According to PBEsol+DMFT, TaNbAu2 [Cmm2] has an electronic specific heat coefficient Cel/T of 7.252 mJ/(mol K²).

According to PBEsol+DMFT, Rh2AlGa [No. 225] (1 + 1 superlattice) has an electronic specific heat coefficient Cel/T of 3.004 mJ/(mol K²).

At the PBEsol+DMFT level, Pd2AuCoSn4 [No. 164] shows an electronic specific heat coefficient Cel/T of 14.240 mJ/(mol K²).

According to PBEsol+DMFT, Hf2Mn [No. 139] (on the lattice of Ta2Mn) has an electronic specific heat coefficient Cel/T of 12.651 mJ/(mol K²).

At the PBEsol+DMFT level, a (0001) film of Rh2Co (about 13 Å thick ({111} on the underlying cubic axes)) shows an electronic specific heat coefficient Cel/T of 25.050 mJ/(mol K²).

At the PBEsol+DMFT level, HfNbCPb [No. 164] shows an electronic specific heat coefficient Cel/T of 3.788 mJ/(mol K²).

At the PBEsol+DMFT level, CoAuCuBi3 [No. 164] shows an electronic specific heat coefficient Cel/T of 10.764 mJ/(mol K²).

At the PBEsol+DMFT level, Z-phase NbCrN (+1.6% biaxial strain in the (100) plane, other dimensions held) shows an electronic specific heat coefficient Cel/T of 3.180 mJ/(mol K²).

According to PBEsol+DMFT, V2GaC [R3m] has an electronic specific heat coefficient Cel/T of 5.920 mJ/(mol K²).

According to PBEsol+DMFT, β-CoAl has an electronic specific heat coefficient Cel/T of 2.100 mJ/(mol K²).

According to PBEsol+DMFT, TiCo3Al2 [No. 123] has an electronic specific heat coefficient Cel/T of 17.586 mJ/(mol K²).

According to PBEsol+DMFT, CoCu5 [No. 123] has an electronic specific heat coefficient Cel/T of 35.574 mJ/(mol K²).

At the PBEsol+DMFT level, NbAuIn [No. 194] shows an electronic specific heat coefficient Cel/T of 11.172 mJ/(mol K²).

According to PBEsol+DMFT, Sc3CoCu2 [No. 65] has an electronic specific heat coefficient Cel/T of 12.960 mJ/(mol K²).

At the PBEsol+DMFT level, Ni6Ge2Si [P-62m] shows an electronic specific heat coefficient Cel/T of 7.938 mJ/(mol K²).

According to PBEsol+DMFT, Sc3Ti3P2As3Sb [No. 8] (on the lattice of Y3Sc3P2As3Sb) has an electronic specific heat coefficient Cel/T of 23.35 mJ/(mol K²).